Computed values

r²SCAN gives tetragonal V4Cr5Al in P4/mmm an interband ε2 (0.5 eV) of 56, an interband ε2 (0.75 eV) of 28, an interband ε2 (1 eV) of 13, an interband ε2 (1.25 eV) of 10, an interband ε2 (1.5 eV) of 15 and an interband ε2 (2 eV) of 20.
r²SCAN gives monoclinic V5W5Mo2 in C2/m an interband ε2 (0.5 eV) of 82, an interband ε2 (0.75 eV) of 47, an interband ε2 (1 eV) of 36, an interband ε2 (1.25 eV) of 33, an interband ε2 (1.5 eV) of 30 and an interband ε2 (2 eV) of 25.